{"compound": "filled skutterudite As12Fe4La", "method": "DFT-r2SCAN", "spin-wave bandwidth [meV]": 156}